{"compound": "Ca2Ni2GaC", "space_group": "No. 71", "system": "(100) surface plane, 4.0 Å film", "method": "HSE06", "remark": "doubtful: it includes the strain energy of another functional's geometry", "E_surf [J/m2]": 1.3}
{"compound": "glassy tantalum lanthanum oxide (La/(Ta+La) = 0.18)", "method": "r2SCAN+rVV10", "remark": "a learned potential made the glass", "mass density [g cm⁻³]": 7.446, "E [GPa]": 83.687, "average cation coordination number": 6.006, "avg. bond length [Å]": 2.084, "per-atom formation energy [eV/atom]": -3.173}
{"compound": "Y2Ag2Sn", "space_group": "No. 127", "method": "MS0", "electronic DOS in a window of about ±0.2 eV centered on the Fermi energy [states/eV per atom]": 0.548}
{"compound": "BaCa2LaAu", "space_group": "No. 123", "method": "r²SCAN", "formation enthalpy [eV/atom]": -0.3}
{"compound": "Nd3Zn11", "space_group": "Immm", "method": "r²SCAN", "remark": "metallic, and in good metals electrons carry most of the heat", "Pugh ratio (K/G)": 2.02, "longitudinal wave velocity [km/s]": 4.18, "speed of sound (transverse waves) [km/s]": 2.28, "mean sound velocity vm [km/s]": 2.54, "θD [K]": 287, "minimum phonon thermal conductivity [W m-1 K-1]": 0.70}
{"compound": "C6H10N8S2", "space_group": "No. 15", "method": "r2SCAN+rVV10", "pressure coefficient of the band gap dE_g/dP [meV/GPa]": -104, "theoretical band gap volume deformation potential [eV]": 1.43, "theoretical volume deformation potential of the minimum direct band gap [eV]": 1.62, "hydrostatic bulk modulus [GPa]": 13.8}
{"compound": "AgHgSI", "space_group": "No. 51", "method": "LDA", "theoretical bandgap [eV]": 1.1}
{"compound": "AlB3C3", "space_group": "R-3c", "method": "HSE06", "theoretical Eg (direct) [eV]": 1.83}
{"compound": "Sc2MnAg", "space_group": "No. 123", "method": "r²SCAN", "reflectivity for light of wavelength 450 nm [%]": 36, "reflectivity for light of wavelength 550 nm [%]": 41, "reflectivity for light of wavelength 633 nm [%]": 49, "reflectivity for light of wavelength 650 nm [%]": 49}
{"compound": "zinc-blende GaP", "space_group": "F-43m", "system": "Zn on Ga's site next to a vacancy of Ga", "method": "HSE06", "remark": "the host may rearrange around Zn_Ga–v_Ga(-2); Zn_Ga–v_Ga can rearrange into a lower defect; v_Ga can rearrange into a lower defect", "binding energy Eb for (Zn_Ga-V_Ga)^2- formed from Zn_Ga^- + V_Ga^- (> 0 is attractive) [eV]": -0.05}
{"compound": "In(001) grown on Ti3AlC(100)", "method": "r2SCAN+rVV10", "interface separation energy [J/m2]": 2.08, "minimum distance across the interface d_min [Å]": 2.90, "ΔΦ (In relative to Ti3AlC) [eV]": 0.328}
{"compound": "Cd4MgSe5", "space_group": "No. 119", "method": "r²SCAN", "volume per atom [Å3/atom]": 28}
{"compound": "Sc3Pd4Ga2", "space_group": "C2/m", "method": "r²SCAN", "mean Bader basin volume V_Bader of Sc [Å³]": 11.3, "mean Bader basin volume V_Bader of Pd [Å³]": 22.4, "mean Bader basin volume V_Bader of Ga [Å³]": 17.0}
{"compound": "CuScOSe", "space_group": "P4/nmm", "method": "r2SCAN + SOC", "valence-band spin-splitting energy [meV]": 0.00, "valence-band spin-splitting coefficient α [eV Å]": 0.00, "spin-splitting energy ΔE (CB) [meV]": 0.00, "SOC-induced spin-splitting parameter α (conduction band) [eV Å]": 0.00}
{"compound": "Sr2FeCuO6", "space_group": "No. 148", "system": "on the lattice of Sr2FeAuO6", "method": "PBEsol+DMFT", "largest long-lived d-shell local moment in the paramagnetic state [μB]": 3.137, "largest instantaneous d-electron local moment [μB]": 3.372}
{"compound": "VAu2 on GaP(001)", "method": "r2SCAN with HSE06 band edges", "remark": "this method failed its lab check", "Schottky barrier height for electrons [eV]": 1.16, "Schottky barrier height for holes [eV]": 1.07}
{"compound": "Pa2O2SeS2", "space_group": "No. 166", "method": "r2SCAN+rVV10", "volume per atom [Å3/atom]": 19}
{"compound": "Rb2PdVS4", "space_group": "Fddd", "method": "HSE06", "highest Pd on-site moment magnitude within atom-centered spheres [μB]": 0.42}
{"compound": "La3Ni4Zn2", "space_group": "No. 12", "method": "r²SCAN", "reflectivity for light of wavelength 450 nm [%]": 55, "reflectivity for light of wavelength 550 nm [%]": 56, "reflectivity for light of wavelength 633 nm [%]": 55, "reflectivity for light of wavelength 650 nm [%]": 56}
{"compound": "NaYO2", "space_group": "No. 15", "method": "r²SCAN", "mean force-constant self-term for Na [N/m]": 61, "mean force-constant self-term for Y [N/m]": 251, "mean force-constant self-term for O [N/m]": 141}
{"compound": "TaNb4C5", "space_group": "Immm", "method": "r²SCAN", "electric field gradient Vzz at Ta [×10²¹ V/m²]": 2.46, "ηQ(Ta)": 0.05, "magnitude of e²qQ/h at the Ta site [MHz]": 188, "maximum tantalum nuclear quadrupole resonance (NQR) frequency [MHz]": 40.4}
{"compound": "MgGeAs2(110) covered by AlInP2(112) [zincblende (110)]", "method": "HSE06", "remark": "not checked against measurements", "band offset VBM(AlInP2) − VBM(MgGeAs2) [eV]": -0.32, "band offset CBM(AlInP2) − CBM(MgGeAs2) [eV]": 0.34}
{"compound": "Tb2Fe3Si5", "space_group": "No. 128", "method": "r²SCAN", "remark": "4f moments left out", "slope of ln(magnetic moment) vs. ln(volume)": 6.21, "hydrostatic bulk modulus [GPa]": 139}
{"compound": "Ti3GeO7", "space_group": "P21/m", "method": "r2SCAN+U shifted to the HSE06 gap", "photon energy hν at the 1 per micron onset of direct absorption [eV]": 3.30, "theoretical absorption edge offset above Eg [eV]": 0.35, "photon energy hν at the 10 per micron onset of direct absorption [eV]": 4.09, "absorption coefficient at 589 nm from direct transitions [per μm]": 0.00, "maximum theoretical PV efficiency for a 0.5-micrometer-thick absorber (direct absorption only) [%]": 1.9}
{"compound": "CaAlSiN3", "space_group": "P21", "system": "(10-1) surface, ending in N over Si", "method": "r²SCAN", "E_surf [J/m2]": 1.6}
{"compound": "AuAg8In3", "space_group": "No. 156", "system": "In_Ag^0 center (site 3 of 8), 48-atom cell", "method": "r²SCAN", "remark": "doubtful", "electronic DOS in a window of about ±0.4 eV centered on the Fermi energy [states/eV per atom]": 0.241}
{"compound": "Cs4CoO4", "space_group": "No. 121", "method": "HSE06", "theoretical bandgap [eV]": 3.3}
{"compound": "FeCu3Al4", "space_group": "No. 123", "method": "r²SCAN", "theoretical bandgap [eV]": 0.0}
{"compound": "Na3Mg2SbSe6", "space_group": "No. 12", "method": "r²SCAN", "theoretical min. direct gap (incl. SOC) [eV]": 0.73}
{"compound": "Sr4Au9Ga13", "space_group": "No. 187", "method": "r²SCAN", "average Bader charge of Sr [e]": 1.43, "average Bader charge of Au [e]": -1.15, "average Bader charge of Ga [e]": 0.35}
{"compound": "Ag2CuPS4", "space_group": "No. 82", "method": "r²SCAN", "remark": "signs depend on the cell's orientation", "r63 (electronic contribution) [pm/V]": -1.31, "r13 (electronic contribution) [pm/V]": -1.77, "r41 (electronic contribution) [pm/V]": -1.34, "r51 (electronic contribution) [pm/V]": -1.82}
{"compound": "YInTeO6", "space_group": "No. 163", "system": "hole carriers", "method": "HSE06 + SOC", "remark": "The holes are so heavy that they may hop rather than move in bands, which the calculation assumes", "thermoelectric power at 300 K and a carrier density of 1e+18 cm⁻³ [μV K⁻¹]": 808, "thermoelectric power at 300 K and a carrier density of 1e+19 cm⁻³ [μV K⁻¹]": 610, "thermoelectric power at 300 K and a carrier density of 1e+20 cm⁻³ [μV K⁻¹]": 412, "thermoelectric power at 300 K and a carrier density of 1e+21 cm⁻³ [μV K⁻¹]": 217}